Simulation summary

When IrMgSc [P6̄2m, #189] is calculated with DFT-r2SCAN, the principal component of the electric field gradient at the scandium site is 1.50 ×10²¹ V/m², the asymmetry parameter of the electric field gradient at Sc is 0.08, the Sc quadrupolar coupling magnitude is 7.98 MHz, the highest Sc NQR frequency is 1.71 MHz, the principal component of the electric field gradient at the magnesium site is -0.91 ×10²¹ V/m² and the asymmetry parameter of the electric field gradient at Mg is 0.10.

We ran DFT-r2SCAN on Ag4SF3 [P2/c] and found that its principal component of the electric field gradient at the sulfur site is 7.01 ×10²¹ V/m², its asymmetry parameter of the electric field gradient at S is 0.77, its S quadrupolar coupling magnitude is 11.8 MHz and its highest S NQR frequency is 6.43 MHz.

We ran r2SCAN+rVV10 on LaAg8Te6 [R-3] and found that its principal component of the electric field gradient at the lanthanum site is 0.43 ×10²¹ V/m², its asymmetry parameter of the electric field gradient at La is 0.00, its La quadrupolar coupling magnitude is 2.12 MHz, its highest La NQR frequency is 0.455 MHz, its principal component of the electric field gradient at the tellurium site is -18.6 ×10²¹ V/m² and its asymmetry parameter of the electric field gradient at Te is 0.70.

We ran DFT-r2SCAN on Zn₉Ag₂Sr [R3̄m, #166] and found that its principal component of the electric field gradient at the strontium site is 1.38 ×10²¹ V/m², its asymmetry parameter of the electric field gradient at Sr is 0.00, its Sr quadrupolar coupling magnitude is 10.2 MHz, its highest Sr NQR frequency is 1.69 MHz, its principal component of the electric field gradient at the silver site is -0.11 ×10²¹ V/m² and its asymmetry parameter of the electric field gradient at Ag is 0.00.

When SnAlCu₆ [Pmm2, #25] is calculated with DFT-r2SCAN, the principal component of the electric field gradient at the aluminum site is 0.40 ×10²¹ V/m², the asymmetry parameter of the electric field gradient at Al is 0.69, the Al quadrupolar coupling magnitude is 1.43 MHz, the highest Al NQR frequency is 0.399 MHz, the principal component of the electric field gradient at the tin site is -1.71 ×10²¹ V/m² and the asymmetry parameter of the electric field gradient at Sn is 0.63.

We ran r2SCAN+rVV10 on GaPbCsTe₃ [Cmcm, #63] and found that its principal component of the electric field gradient at the cesium site is 2.88 ×10²¹ V/m², its asymmetry parameter of the electric field gradient at Cs is 0.29, its Cs quadrupolar coupling magnitude is 0.239 MHz, its highest Cs NQR frequency is 0.051 MHz, its principal component of the electric field gradient at the lead site is 6.23 ×10²¹ V/m² and its asymmetry parameter of the electric field gradient at Pb is 0.13.

We ran r2SCAN+rVV10 on Rh₂Ba₈F [C2/m, #12] and found that its principal component of the electric field gradient at the rhodium site is -4.51 ×10²¹ V/m², its asymmetry parameter of the electric field gradient at Rh is 0.87, its principal component of the electric field gradient at the fluorine site is 0.49 ×10²¹ V/m² and its asymmetry parameter of the electric field gradient at F is 0.93.

We ran r2SCAN+rVV10 on In₂PoSe₂ [I4₁md, #109] and found that its principal component of the electric field gradient at the indium site is -8.72 ×10²¹ V/m², its asymmetry parameter of the electric field gradient at In is 0.34, its In quadrupolar coupling magnitude is 163 MHz, its highest In NQR frequency is 26.9 MHz, its principal component of the electric field gradient at the polonium site is -130 ×10²¹ V/m² and its asymmetry parameter of the electric field gradient at Po is 0.06.

When Cs2NiVS4 [C2/c] is calculated with r2SCAN+rVV10, the principal component of the electric field gradient at the cesium site is 5.80 ×10²¹ V/m², the asymmetry parameter of the electric field gradient at Cs is 0.30, the Cs quadrupolar coupling magnitude is 0.481 MHz, the highest Cs NQR frequency is 0.102 MHz, the principal component of the electric field gradient at the nickel site is -15.8 ×10²¹ V/m² and the asymmetry parameter of the electric field gradient at Ni is 0.25.

When Sc2SnO2 [I4/mmm] is calculated with DFT-r2SCAN, the principal component of the electric field gradient at the scandium site is 2.79 ×10²¹ V/m², the asymmetry parameter of the electric field gradient at Sc is 0.00, the Sc quadrupolar coupling magnitude is 14.9 MHz, the highest Sc NQR frequency is 3.18 MHz, the principal component of the electric field gradient at the tin site is -32.1 ×10²¹ V/m² and the asymmetry parameter of the electric field gradient at Sn is 0.00.

When W2Mn2Fe2GaAl [P-4m2] is calculated with DFT-r2SCAN, the principal component of the electric field gradient at the gallium site is 0.89 ×10²¹ V/m², the asymmetry parameter of the electric field gradient at Ga is 0.00, the Ga quadrupolar coupling magnitude is 3.66 MHz, the highest Ga NQR frequency is 1.83 MHz, the principal component of the electric field gradient at the aluminum site is 0.24 ×10²¹ V/m² and the asymmetry parameter of the electric field gradient at Al is 0.00.

We ran DFT-r2SCAN on SnP₂O₇ (tin(IV) pyrophosphate) [P1̄, #2] and found that its principal component of the electric field gradient at the tin site is -1.76 ×10²¹ V/m² and its asymmetry parameter of the electric field gradient at Sn is 0.34.

When Tl₃BO₃ (thallium(I) orthoborate) [P6₃/m, #176] is calculated with DFT-r2SCAN, the principal component of the electric field gradient at the oxygen site is -5.04 ×10²¹ V/m², the asymmetry parameter of the electric field gradient at O is 0.67, the O quadrupolar coupling magnitude is 3.12 MHz and the highest O NQR frequency is 0.872 MHz.

We ran DFT-r2SCAN on LiYC₂N₄ [Pbcn, #60] and found that its principal component of the electric field gradient at the carbon site is -4.21 ×10²¹ V/m² and its asymmetry parameter of the electric field gradient at C is 0.04.

We ran DFT-r2SCAN on CuYBC [P4/nmm, #129] and found that its principal component of the electric field gradient at the yttrium site is 3.23 ×10²¹ V/m², its asymmetry parameter of the electric field gradient at Y is 0.00, its principal component of the electric field gradient at the copper site is 0.68 ×10²¹ V/m², its asymmetry parameter of the electric field gradient at Cu is 0.00, its Cu quadrupolar coupling magnitude is 3.64 MHz and its highest Cu NQR frequency is 1.82 MHz.

We ran DFT-r2SCAN on Sn₃La₅Ba [P6₃/mcm, #193] and found that its principal component of the electric field gradient at the barium site is 12.3 ×10²¹ V/m², its asymmetry parameter of the electric field gradient at Ba is 0.00, its Ba quadrupolar coupling magnitude is 70.0 MHz, its highest Ba NQR frequency is 35.0 MHz, its principal component of the electric field gradient at the tin site is -3.57 ×10²¹ V/m² and its asymmetry parameter of the electric field gradient at Sn is 0.91.

When Sn₂AcKCl₈ [P1̄, #2] is calculated with r2SCAN+rVV10, the principal component of the electric field gradient at the tin site is -13.8 ×10²¹ V/m² and the asymmetry parameter of the electric field gradient at Sn is 0.16.

When Bi₂Ba₆AsS [P2₁/c, #14] is calculated with r2SCAN+rVV10, the principal component of the electric field gradient at the bismuth site is -12.8 ×10²¹ V/m², the asymmetry parameter of the electric field gradient at Bi is 0.60, the Bi quadrupolar coupling magnitude is 130 MHz, the highest Bi NQR frequency is 21.1 MHz, the principal component of the electric field gradient at the arsenic site is 3.58 ×10²¹ V/m² and the asymmetry parameter of the electric field gradient at As is 0.98.

When Zr₄Mg₅Sc₄ [I4/m, #87] is calculated with DFT-r2SCAN, the principal component of the electric field gradient at the scandium site is 1.00 ×10²¹ V/m², the asymmetry parameter of the electric field gradient at Sc is 0.97, the Sc quadrupolar coupling magnitude is 5.35 MHz, the highest Sc NQR frequency is 1.03 MHz, the principal component of the electric field gradient at the zirconium site is 4.76 ×10²¹ V/m² and the asymmetry parameter of the electric field gradient at Zr is 0.71.

When SrTe3O8 [P42/m] is calculated with DFT-r2SCAN, the principal component of the electric field gradient at the strontium site is 0.90 ×10²¹ V/m², the asymmetry parameter of the electric field gradient at Sr is 0.00, the Sr quadrupolar coupling magnitude is 6.62 MHz and the highest Sr NQR frequency is 1.10 MHz.

When PuAcPbO₆ [P3̄1c, #163] is calculated with r2SCAN+U, the principal component of the electric field gradient at the lead site is 10.6 ×10²¹ V/m², the asymmetry parameter of the electric field gradient at Pb is 0.01, the principal component of the electric field gradient at the actinium site is 43.2 ×10²¹ V/m², the asymmetry parameter of the electric field gradient at Ac is 0.00, the principal component of the electric field gradient at the oxygen site is 5.17 ×10²¹ V/m² and the asymmetry parameter of the electric field gradient at O is 0.16.

When CaNi₂V₂O₁₈P₄ [Pmc2₁, #26] is calculated with r2SCAN+U, the principal component of the electric field gradient at the calcium site is 2.91 ×10²¹ V/m², the asymmetry parameter of the electric field gradient at Ca is 0.26, the Ca quadrupolar coupling magnitude is 2.87 MHz, the highest Ca NQR frequency is 0.611 MHz, the principal component of the electric field gradient at the nickel site is -7.31 ×10²¹ V/m² and the asymmetry parameter of the electric field gradient at Ni is 0.86.

When Ga₉PdSc₂ [P4/mmm, #123] is calculated with DFT-r2SCAN, the principal component of the electric field gradient at the palladium site is 0.89 ×10²¹ V/m², the asymmetry parameter of the electric field gradient at Pd is 0.00, the Pd quadrupolar coupling magnitude is 14.2 MHz and the highest Pd NQR frequency is 4.25 MHz.

We ran r2SCAN+U on VLi₂Rb₃F₈ [P3̄m1, #164] and found that its principal component of the electric field gradient at the lithium site is -0.26 ×10²¹ V/m², its asymmetry parameter of the electric field gradient at Li is 0.00, its Li quadrupolar coupling magnitude is 0.248 MHz, its highest Li NQR frequency is 0.124 MHz, its principal component of the electric field gradient at the vanadium site is 8.50 ×10²¹ V/m² and its asymmetry parameter of the electric field gradient at V is 0.00.